According to PET-OMat-S (machine-learned potential), Al4PAs2Sb (space group I-42m) has a shear modulus (Hill average) of 37.28 GPa, a Young's modulus (Hill average) of 93.87 GPa, an elastic constant C11 of 99.30 GPa, an elastic constant C12 of 47.22 GPa, an elastic constant C13 of 48.36 GPa and an elastic constant C33 of 97.81 GPa.

At the vdW-DF-cx level, CaAgGe (space group P63/mmc) shows a computed band gap of 0.00 eV.

At the LDA level, Cu2MgSe2 (space group P-3m1) shows a formation energy of -0.51 eV per atom.

According to PBEsol+DMFT at 600 K with a fixed double counting, MAB phase manganese aluminium boride (space group Cmmm) has a magnetic ions' share of the states at the poorer edge of the gap by DMFT, taken as 0 if there is no gap or a wide band sets it of 0.00 %.

At the r²SCAN+U+rVV10 level, MnSrLiCl6 (space group C2) shows a distance to the next valence band of its spin of 0.41 eV and a distance to the valence top of the other spin of 0.52 eV.

According to r2SCAN, Pd2Mg2Ca (space group P4/mbm) has a volume of 19.1 Å³ per atom.

According to r2SCAN, Zn15Rh (space group P-6m2) has a bulk modulus of 108 GPa.

At the r2SCAN level, ZnVZr2N (space group P4/mmm) shows a mean Bader basin volume (Zr) of 15.4 Å³, a mean Bader basin volume (V) of 14.0 Å³, a mean Bader basin volume (Zn) of 22.2 Å³ and a mean Bader basin volume (N) of 11.6 Å³.

At the PET-OMAD-S (machine-learned potential) level, Al4N2AsSb (space group Pmm2) (+1% biaxial strain in the (100) plane) (remark: doubtful: it relaxed to a cell whose proportions differ from the given one's by over 8%) shows an energy relative to the unstrained cell of 1.445 meV/atom and a mean in-plane stress, positive in tension of 1.250 GPa.

According to HSE06, RhBiSr2O6 (space group C2/m) has a computed band gap of 0.97 eV.

According to r2SCAN, the (001) surface of CaAl2Ge2 (space group I4/mmm) has a work function of 2.60 eV.

According to r²SCAN+rVV10, C14H12FeN2O6 (space group C2/c) has a nearest neighbours (H–C) of 1.08 Å, a nearest neighbours (C–O) of 1.25 Å, a nearest neighbours (N–C) of 1.34 Å and a nearest neighbours (Fe–O) of 2.08 Å.

At the r2SCAN level, PdSi (space group P4/nmm) shows an elastic constant (C11) of 184 GPa, an elastic constant (C12) of 155 GPa, an elastic constant (C13) of 123 GPa, an elastic constant (C33) of 339 GPa, an elastic constant (C44) of 87.1 GPa and an elastic constant (C66) of 110 GPa.

At the r2SCAN level, Zn2Pd3O8 (space group C2/m) shows a hole Frohlich coupling of 1.56, a hole polaron binding of 76 meV, a hole polaron mass of 3.7 m_e and a mean longitudinal polar phonon of 49 meV.

At the r²SCAN with HSE06 band edges level, a vanadium self-interstitial in ScVO8Se2 (space group P21/c) shows a transition level above valence band (+5/+4) of 0.52 eV, a transition level below conduction band (+5/+4) of 3.43 eV, a transition level above valence band (+4/+3) of 1.10 eV, a transition level below conduction band (+4/+3) of 2.85 eV, a transition level above valence band (+3/+2) of 1.24 eV and a transition level below conduction band (+3/+2) of 2.72 eV.

According to r²SCAN+rVV10, the Ag3Sn(001)/PtSi(100) interface has a work of separation of 1.96 J/m², a shortest distance across of 2.38 Å and a contact potential of -0.700 eV.